Computed values

| Formula | Symmetry | Functional | Absorption of a small sphere in water (400 to 700 nm) [μm²/μm³] | Absorption of a small sphere in water (700 to 1350 nm) [μm²/μm³] |
|---|---|---|---|---|
| In2IrRhMg4 | P-6m2 | r²SCAN | 25 | 7.6 |